Computed values

r2SCAN+rVV10 run on C16H28N6O16U2 (P-1) finished: electron effective mass for density of states calculations = 28 m_e, N_C (300 K) = 3.7e+21 per cm³, CB1–CB2 separation = 0.03 eV, m_dh* = 24 m_e, N_v at 300 K = 2.9e+21 per cm³, energy spacing of the two uppermost valence bands = 0.81 eV
DFT-r2SCAN run on trigonal MgCO₃ (P321) finished: dominant Raman mode frequency = 1104 cm-1, strongest Raman peak area as % of total spectral area = 52, absolute Raman scattering efficiency of the strongest line = 35 ×10⁻⁹ per cm per sr, total Raman scattering efficiency S = 68 ×10⁻⁹ per cm per sr, Tr(ε_∞)/3 = 2.65
DFT-r2SCAN run on tetragonal Co₅Ir₄ (I4/mmm) finished: CIE L* = 87, colour parameter a* = 1, b* value = 3, C*_ab = 3
r2SCAN with HSE06 band edges run on orthorhombic MgSiAsP (I2₁2₁2₁), Tm substituting for Mg (remark: 4f levels left out) finished: (+/0) charge transition level above the VBM = 1.85 eV, (+/0) charge transition level below the CBM = 0.04 eV
DFT-r2SCAN run on cubic Tb₆Mn₂₃ (Fm3̄m) finished: number of interstitial electrons per formula unit = 0.19
r2SCAN+rVV10 run on monoclinic Rb₂KUSe₄ (P2/m) finished: formation enthalpy = -1.5 eV atom⁻¹
DFT-PBEsol run on hexagonal MgHgZnSe₃ (P6₃mc), pressure: 6 GPa finished: atomic volume = 24 Å3/atom
DFT-r2SCAN run on orthorhombic Sc₂MoC₃ (Pbam) finished: worst-axis resistivity scaling figure of merit ρ_0 × λ = 53.9 ×10⁻¹⁶ Ω m²
DFT-HSE06 run on orthorhombic Ca₄CrN₄ (Pnma) finished: thermal-conductivity-weighted median phonon mean free path at 300 K from HSE06 BTE calculations = 48.2 nm, κ_L,avg (300 K, isotopically pure, BTE, HSE06) = 3.59 W/m-K, HSE06-BTE ratio of four-phonon to total scattering for heat-conducting modes at T = 300 K = 11.2 %
the Bethe-Salpeter equation for an X-ray absorption spectrum (on r2SCAN's bands) run on monoclinic Ca₂Sn₃O₈ (C2/m) (remark: at one of O's 3 sites) finished: BSE absorption cross-section at the first O K-edge peak = 1.50 Mb
DFT-r2SCAN run on YMo2SbO9 (C2/c) finished: α_e = 4.13, electron polaron binding energy = 236 meV, hole Fröhlich parameter α_h = 9.06, average ħω_LO = 54 meV
r2SCAN+rVV10 run on monoclinic C₇H₆HgI₂N₂ (P2₁/c) finished: electron effective mass m_e* along the a direction = 0.49 m_e, electron effective mass m_e* along the b direction = 1.0 m_e, effective electron mass along c* = 8.1 m_e